Calculated properties

formula  space group  theory  computed energy difference between the lowest direct and fundamental quasiparticle gaps (G₀W₀ including spin–orbit coupling) [eV]
Cs2GeTe4  Pnma, no. 62  G0W0@r2SCAN (with r2SCAN's spin-orbit coupling added)  0.03